Au1 Pd3 Sb6 Te2 (R-3) by DFT-r2SCAN -> field gradient's asymmetry (Pd) 0.99, quadrupole coupling size (Pd) 41.7 MHz, highest NQR line (Pd) 11.1 MHz, field gradient Vzz (Sb) 6.03 ×10²¹ V/m², field gradient's asymmetry (Sb) 0.95
Ba4 Mg1 (I4/mmm) by DFT-r2SCAN -> field gradient's asymmetry (Mg) 0.00
Al3 Ir4 Ta1 (P4/mmm) by DFT-r2SCAN -> field gradient's asymmetry (Ta) 0.00
Fe1 Ga6 Ge6 Tb4 (Im-3m) by DFT-r2SCAN -> field gradient's asymmetry (Ge) 0.00, quadrupole coupling size (Ge) 5.31 MHz, highest NQR line (Ge) 0.886 MHz
Ca1 O12 Pd3 Ti4 (Im-3) by DFT-r2SCAN -> field gradient's asymmetry (O) 0.79, quadrupole coupling size (O) 3.52 MHz, highest NQR line (O) 0.965 MHz
Li4MnBr6F (F-43m) by r²SCAN+U+rVV10 -> field gradient's asymmetry (Br) 0.74, quadrupole coupling size (Br) 197 MHz, highest NQR line (Br) 107 MHz, field gradient Vzz (F) 0.00 ×10²¹ V/m²
Br6 Hg1 Pa1 Pb1 (P-31c) by r²SCAN+rVV10 -> field gradient's asymmetry (Pb) 0.00, field gradient Vzz (Br) -9.18 ×10²¹ V/m², field gradient's asymmetry (Br) 0.76, quadrupole coupling size (Br) 68.5 MHz, highest NQR line (Br) 37.4 MHz
Au1 Rh1 Ta2 (I4/mmm) by DFT-r2SCAN -> field gradient's asymmetry (Ta) 0.00, field gradient Vzz (Rh) -7.32 ×10²¹ V/m², field gradient's asymmetry (Rh) 0.00